Simulation summary

At the SevenNet-l3i5 (machine-learned potential) level, Al₄Mo₃ (I4/mmm) shows a unit cell volume of 213.2 Å³ and a number of formula units Z of 2.
According to r²SCAN+rVV10, SnZnMgO₄ (Imma) has a unit-cell volume (Z = 4) of 318.1 Å³ and a volume per atom of 11.36 Å³.
At the PET-OMat-S (machine-learned potential) level, TaSi₃C₄ (P3m1) shows a conventional cell volume (16 atoms) of 182.7 Å³ and a volume per atom of 11.42 Å³.
At the SevenNet-0 (machine-learned potential) level, K2FeNiCl6 (C2) shows a unit cell volume (Z = 2) of 577.4 Å³.
According to LDA, rocksalt sodium chloride (Fm3̄m) has a unit-cell volume of 166.0 Å³ and a number of atoms in the cell of 8.
According to GGA-PBE, TiTaSi4 (F222) has a cell volume V (24 atoms) of 345.9 Å³.
According to r²SCAN+rVV10, GaZn₂Hf₅ (I4/mmm) has a unit cell volume of 297.3 Å³ and a number of formula units Z of 2.
According to r²SCAN, Al₃PtZr₂ (P3m1) has a unit-cell volume of 108.6 Å³ and a number of formula units Z of 1.
At the GGA-PBEsol level, Ni₂Pt₂Fe (Imm2) shows a unit cell volume of 126.7 Å³ and a number of atoms in the cell of 10.
At the HSE06+D3(BJ) level, Zn₂SiGeSe₆ (R3) shows a unit cell volume (hexagonal axes, 30 atoms) of 620.2 Å³ and a volume per atom of 20.67 Å³.
According to r²SCAN+rVV10, α-Ga4GeO8 (C2/m) has a volume of the conventional unit cell (26 atoms) of 279.7 Å³ and a volume per atom of 10.76 Å³.
According to r²SCAN, CuPtSr₂ (P2₁/m) has a volume of the conventional unit cell (8 atoms) of 216.7 Å³ and a volume per atom of 27.09 Å³.
According to GGA-PBEsol, FeZrSr₂O₆ (Fm3̄m) has a unit cell volume of 482.6 Å³ and a number of atoms in the cell of 40.
According to r²SCAN, In₄NPAs₂ (Cm) has a conventional cell volume (Z = 2) of 384.9 Å³ and a volume per atom of 24.05 Å³.
At the PBE+D3(BJ) level, In4Se3S (P3m1) shows a unit cell volume of 229.7 Å³ and a number of formula units Z of 1.
At the r²SCAN+rVV10 level, TaCrTe₄ (C2/m) shows a unit-cell volume of 332.6 Å³ and a number of atoms in the cell of 12.